Computed values

Compound & System & Method & Workfunction [eV] \\
\hline
NaCl-type scandium arsenide & (001)-oriented surface, 16.2 Å thick film & SOGGA & 4.36 \\